First-principles data

- Fe-Co compound Fe7Co9 (space group I4/mmm): GGA-PBEsol (remark: doubtful) unit cell volume 327.8 Å³, number of atoms in the cell 32, volume per atom 10.24 Å³
- Ca-In-Au-Al compound CaInAuAl (space group Cmc2_1): r2SCAN+SOC unit cell volume 344.9 Å³, number of formula units Z 4
- MgCdS2 (space group Cm): r²SCAN unit cell volume 383.1 Å³, number of formula units Z 4
- CdZn4O5 (cadmium zinc oxide) (space group R3m): r²SCAN unit cell volume (hexagonal axes, 30 atoms) 377.7 Å³